Computed values

## Ba3Zn6Si4TeO20 (C2/m, no. 12)
r2SCAN shifted to the HSE06 gap results
threshold energy for direct absorption of 1 per micrometer: 5.59 eV
computed energy difference ΔE (absorption onset minus band gap): 0.88 eV
threshold energy for direct absorption of 10 per micrometer: 6.09 eV
589 nm absorption coefficient due to k-conserving transitions: 0.00 per μm
ideal PCE at 0.5 μm absorber thickness (direct transitions only): 0.0 %

## RbGaPH (P3m1, no. 156)
r2SCAN results
remark: without LO-TO splitting
highest phonon wavenumber at q = 0 (without LO–TO splitting): 1644 1/cm

## Hf2VIn (P4/mmm, no. 123), +1% isotropic strain within the (001) plane
r2SCAN results
remark: doubtful: two programs disagree under PBEsol
Im(ñ) at 589 nm: 2.338

## Ni2RhS4 (Imma, no. 74)
r2SCAN results
elastic stiffness constant C11: 154 GPa
elastic stiffness constant C12: 69.5 GPa
elastic stiffness constant C13: 57.3 GPa
elastic stiffness constant C22: 166 GPa
elastic stiffness constant C23: 58.6 GPa
elastic stiffness constant C33: 167 GPa

## C14H11Br2N3O2 (P-1, no. 2)
r2SCAN+rVV10 results
average C Bader charge: 0.27 e
average H Bader charge: 0.13 e
average O Bader charge: -0.96 e
average N Bader charge: -1.05 e
average Br Bader charge: -0.07 e

## zinc-blende GaSb (F-43m), Ga on Sb's site next to Ga on Sb's site
HSE06 results
remark: Ga_Sb(0) may not be converged
pairing energy (positive means attraction) for EF at the VBM: -0.01 eV
pairing energy (positive means attraction) for neutral defects: -0.01 eV

## amorphous Si40N40O20 (at.%), H(i) center, site-averaged, electron reservoir at the VBM and atomic reservoir of H2 molecules
HSE06 results
remark: this method failed its lab check in oxides; a learned potential made the glass
defect formation energy E_f in the +1 charge state: -2.20 eV
defect formation energy E_f in the -1 charge state: 3.25 eV

## Fm-3m Pd(100) on Pnma SrGd2O4(001)
r2SCAN+rVV10 results
shortest distance across the interface: 2.02 Å
interface dipole: 1.31 eV

## AlWO4 (Cmmm), (100) surface, ending in O over AlWO2
r2SCAN+U results
outward displacement of the outermost O atoms relative to the slab centre: 0.12 Å

## Al2Si7C7N2 (Pmn2_1, no. 31)
r2SCAN results
bulk modulus: 223 GPa

## NiCu (Pmma, no. 51)
HSE06 results
density of states within about 0.2 eV of the Fermi energy: 0.445 states/eV per atom
average Fermi velocity: 5.358 10⁵ m/s

## BaHfS3 (barium hafnium sulfide) (R-3c, no. 167)
r2SCAN results
unsigned quadrupole coupling constant (QCC) of Hf: 195 MHz
Hf NQR frequency ν_NQR (highest line): 41.8 MHz
Vzz(S): 2.21 ×10²¹ V/m²
S quadrupolar asymmetry parameter ηQ: 0.64
unsigned quadrupole coupling constant (QCC) of S: 3.71 MHz
S NQR frequency ν_NQR (highest line): 1.98 MHz

## RhIrTe4 (P2/m, no. 10)
r2SCAN+rVV10 results
imaginary part of the dielectric constant due to interband transitions at 3 eV: 13
imaginary part of the dielectric constant due to interband transitions at 5 eV: 8.1

## PtCuSi (Pnma, no. 62)
r2SCAN results
optical dielectric constant (real part, 633 nm): -1.7
ε″(633 nm): 17

## Ni2CoS6 (C2/m, no. 12)
r2SCAN+rVV10 results
nearest-neighbour Co–S distance: 2.22 Å
nearest-neighbour Ni–S distance: 2.23 Å

## CaGa2Se4 (calcium selenogallate) (P-42m, no. 111)
LDA results
electron band mass: 0.17 mₑ

## tetragonal lithium metaborate, Li(i) center
HSE06 results
ε(+/0) − Ev: 9.08 eV
Ec − ε(+/0): 0.13 eV

## Ba5SrS6 (C2/m)
r2SCAN+rVV10 results
remark: without LO-TO splitting
highest phonon wavenumber at q = 0 (without LO–TO splitting): 235 1/cm

## PdGaO2 (P6_3/mmc, no. 194)
PBEsol results
bulk modulus: 187 GPa

## MgCd2ZnO4 (Imma, no. 74)
r2SCAN + SOC results
remark: The undoped crystal's own electrons and holes change the coefficient by 10 μV/K or more up to 10¹⁸ per cm³ at 900 K, and the second set's often at heavier doping and lower temperature too. Those values hang on the gap, and on giving electrons and holes the same relaxation time. r2SCAN usually makes a gap too narrow. HSE06 gives these bands a gap of 1.92 eV
electrical conductivity per relaxation time σ/τ of the undoped material at 600 K: 0.00069 ×10¹⁸ per Ω m s
electrical conductivity per relaxation time σ/τ of the undoped material at 900 K: 0.032 ×10¹⁸ per Ω m s

## MgB2S4O16 (C2/c, no. 15)
r2SCAN results
K/G: 1.31
longitudinal elastic wave velocity (vl): 5.20 km s⁻¹
transverse acoustic velocity: 3.19 km s⁻¹
Debye sound velocity vD: 3.53 km s⁻¹
TD: 461 K
minimum phonon thermal conductivity: 1.2 W/(m K)

## Ca2Mg3Ga (R-3m)
PBEsol results
density of states within about 0.4 eV of the Fermi energy: 0.621 states/eV per atom

## Ni6Ge2As (P-62m, no. 189)
r2SCAN results
remark: metallic, and in good metals electrons carry most of the heat
K/G: 3.96
longitudinal elastic wave velocity (vl): 5.21 km s⁻¹
transverse acoustic velocity: 2.27 km s⁻¹
Debye sound velocity vD: 2.56 km s⁻¹
TD: 333 K
minimum phonon thermal conductivity: 1.0 W/(m K)

## 6H hexagonal perovskite Ba3SrTa2O9, electron carriers
HSE06 + SOC results
Seebeck coefficient at 900 K and a carrier concentration of 1e+18 cm⁻³: -728 uV/K
Seebeck coefficient at 900 K and a carrier concentration of 1e+19 cm⁻³: -531 uV/K
Seebeck coefficient at 900 K and a carrier concentration of 1e+20 cm⁻³: -336 uV/K
Seebeck coefficient at 900 K and a carrier concentration of 1e+21 cm⁻³: -161 uV/K

## Y2ZrP3 (I4/mmm), neutral P interstitial, 30-atom cell, from the pure elements
PBEsol results
formation energy: 1.88 eV

## RaPb(BO3)2 (R-3)
r2SCAN results
electron effective mass in the ab plane: 0.63 mₑ
electron effective mass me* along the c direction: 2.2 mₑ

## ordered Mg0.75Zn0.25O (P-43m, no. 215), evaluated at temperature T = 300 K
r2SCAN results
100 × F_cubic/F_harmonic at classical thermal displacements: 18
percent of heat-carrying phonon scattering due to four-phonon processes: 4
percentage of lattice thermal conductivity from wave-like tunnelling: 2

## InAl2PAs2 (P3m1, no. 156), uniaxial ε_[0001] = +2%, ε⊥ = 0
PBEsol results
computed bandgap: 0.72 eV

## TlPbCeBr6 (P-31c, no. 163)
r2SCAN+U results
Vzz(Tl): 1.10 ×10²¹ V/m²
Tl quadrupolar asymmetry parameter ηQ: 0.00
Vzz(Pb): 2.47 ×10²¹ V/m²
Pb quadrupolar asymmetry parameter ηQ: 0.00
Vzz(Br): -11.0 ×10²¹ V/m²
Br quadrupolar asymmetry parameter ηQ: 0.58

## amorphous Zr18.18Al18.18O63.64 (at.%), H(i) center
HSE06 results
remark: this method failed its lab check; a learned potential made the glass; the carrier often lies away from the defect
standard deviation of the (+1/0) charge transition level above the VBM across sites: 0.35 eV
standard deviation of the (0/-1) charge transition level above the VBM across sites: 0.47 eV

## CaMgVI6 (P312, no. 149)
HSE06+D3 results
cell volume per atom: 37.0 A^3/atom

## InCdVBr6 (P312)
PBEsol results
remark: without LO-TO splitting
highest phonon wavenumber at q = 0 (without LO–TO splitting): 241 1/cm